[r2SCAN] triclinic Sr3RuO6 (space group P1), 99Ru Mössbauer effect: mean isomer shift against Ru metal = 0.33 mm/s